First-principles data

We ran PET-OMat-S (machine-learned potential) on ordered Sc$_{0.5}$In$_{0.5}$N [Pmmn, #59] and found that its bulk modulus is 177 GPa.
When CaC$_6$ [R$\bar{3}$m, #166] is calculated with HSE06 with spin–orbit coupling, the undoped conductivity over relaxation time (a, 300 K) is 1100 ×10¹⁸ per Ω m s, the undoped conductivity over relaxation time (a, 600 K) is 1100 ×10¹⁸ per Ω m s, the undoped conductivity over relaxation time (a, 900 K) is 1100 ×10¹⁸ per Ω m s, the undoped conductivity over relaxation time (c, 300 K) is 250 ×10¹⁸ per Ω m s, the undoped conductivity over relaxation time (c, 600 K) is 250 ×10¹⁸ per Ω m s and the undoped conductivity over relaxation time (c, 900 K) is 250 ×10¹⁸ per Ω m s.
When a sulfur substitutional on nitrogen (S$_{\mathrm{N}}$) in C$_2$H$_9$BKN [P2$_1$/c, #14] (in equilibrium with the phases into which the crystal would decompose) is calculated with r²SCAN+rVV10 with HSE06 band edges, the formation energy with Fermi level at valence band top (charge 0) is 3.55 eV and the formation energy with Fermi level at valence band top (charge -1) is 6.65 eV.
When the cobalt vacancy (V$_{\mathrm{Co}}$) in CoMgBO$_4$ [Pnma, #62] is calculated with r²SCAN with HSE06 band edges, the unpaired electrons (charge 0) is 1, the unpaired electrons (charge -2) is 1 and the unpaired electrons (charge -3) is 0.00.
When a self-trapped hole in Ca2Al2O5 [Ima2] is calculated with DFT (r2SCAN), the trapping energy is 0.44 eV, the level above valence band is 1.57 eV and the distortion energy is 1.13 eV.
When AgLiKAs [R3m, #160] is calculated with MACE-MPA-0 (machine-learned potential), the volume is 26.2 Å³ per atom.
We ran r²SCAN+U on CrCu$_3$Rb$_2$F$_{12}$ [C2/m, #12] and found that its other spins edge below the valence band top is 0.17 eV and its other spins edge above the conduction band bottom is 1.55 eV.
We ran r²SCAN shifted to the HSE06 gap on ZnLi$_6$F$_8$ [Fm$\bar{3}$m, #225] and found that its onset of direct absorption at 10 per μm is 10.34 eV, its direct absorption at 589 nm is 0.00 per μm and its efficiency of an ideal solar cell 0.5 μm thick by direct absorption is 0.0 %.
When C7H13N3 [P-1] is calculated with r²SCAN+rVV10 shifted to the HSE06 gap, the refractive index at long wavelengths is 1.66, the electronic permittivity is 2.77, the refractive index at 589 nm is 1.68, the birefringence at long wavelengths is 0.140, the birefringence at 589 nm is 0.153 and the Abbe number is 48.
We ran r²SCAN+rVV10 on CdCu$_2$SiSeS$_3$ [Cm, #8] and found that its volume is 19.6 Å³ per atom.
When O vacancy in CsScMo2O8 [P-3m1] (site 6i at 0.17 0.83 0.35) is calculated with r²SCAN with HSE06 band edges (remark: further charges may be stable), the transition level above valence band (+2/+1) is 2.90 eV, the transition level below conduction band (+2/+1) is 2.31 eV, the transition level above valence band (+1/0) is 4.36 eV and the transition level below conduction band (+1/0) is 0.85 eV.
When InS [I4/mmm, #139] is calculated with DFT (r2SCAN), the distance to the next valence band is 1.42 eV.
When Ca(XeF2)4(AsF6)2 [P21] is calculated with hybrid DFT (HSE06), the calculated band gap is 4.77 eV.
We ran r²SCAN+U on double perovskite ReMnCa$_2$O$_6$ [P2$_1$/c, #14] and found that its elastic constant (C44) is 84.2 GPa, its elastic constant (C55) is 64.3 GPa, its elastic constant (C66) is 59.8 GPa, its elastic constant (C15) is 6.2 GPa, its elastic constant (C25) is -4.6 GPa and its elastic constant (C35) is 8.6 GPa.
We ran DFT (PBEsol) on SrW2O6 [P-31m] and found that its lowest optical phonon at the zone centre (negative if imaginary) is -117.4 cm⁻¹, its reflectance at 589 nm is 8.247 %, its refractive index at 589 nm is 1.806, its extinction coefficient at 589 nm is 0.005, its refractive index at 193 nm is 1.847 and its extinction coefficient at 193 nm is 0.825.
We ran r²SCAN+rVV10 on SiAs [Cmc21] and found that its energy above hull is 0.0 meV/atom, its cohesive energy is 4.05 eV/atom and its density is 3.72 g/cm³. In experiments on SiAs (C2/m), the density is 3.76 g/cm³.
When an yttrium substitutional on calcium (Y$_{\mathrm{Ca}}$) in Sn$_8$IrCa$_2$ [P4/mmm, #123] (1 in 8) is calculated with LAK, the density of states within about 0.4 eV of the Fermi level is 0.351 states/eV per atom.
We ran DFT (r2SCAN) on MoV$_6$Ge [Cmmm, #65] and found that its electrons per atom (filled shells, V 3d) is 4.0, its band centre from the Fermi level (filled shells, V 3d) is -1.51 eV, its electrons per atom (filled shells, Mo 4d) is 5.5, its band centre from the Fermi level (filled shells, Mo 4d) is -2.40 eV, its electrons per atom (filled shells, Ge 4s) is 1.3 and its band centre from the Fermi level (filled shells, Ge 4s) is -9.82 eV.
When the (11$\bar{1}$) Ga$_3$In$_{28}$SbO$_{48}$ surface [P$\bar{1}$, #2] is calculated with DFT (r2SCAN), the surface energy is 0.93 J/m².
When (NH4)2NaRh(NO2)6 [Fm-3] is calculated with r²SCAN shifted to the HSE06 gap, the onset of direct absorption at 10 per μm is 5.00 eV, the direct absorption at 589 nm is 0.00 per μm and the efficiency of an ideal solar cell 0.5 μm thick by direct absorption is 0.0 %.
We ran r²SCAN+rVV10 on GeH$_2$I$_2$ [C2/m, #12] and found that its volume is 27.9 Å³ per atom.
We ran DFT (r2SCAN) on Au$_5$PdCa$_6$ [Cmmm, #65] and found that its mean Bader basin volume (Ca) is 13.7 Å³, its mean Bader basin volume (Pd) is 30.6 Å³ and its mean Bader basin volume (Au) is 32.9 Å³.
We ran hybrid DFT (HSE06) on Sm3IrO7 [Pm] (remark: 4f levels left out) and found that its calculated least direct gap is 1.58 eV.
When AuNb$_2$Ti [P4/mmm, #123] is calculated with DFT (r2SCAN), the unscreened plasma energy of free electrons is 5.20 eV, the least unscreened plasma energy over polarisations is 4.12 eV, the lowest plasmon is 14.38 eV, the plasmonic quality −ε1/ε2 at 633 nm is 0.34, the sunlight absorbed by an opaque piece is 33 % and the daylight through a 10 nm film is 19 %.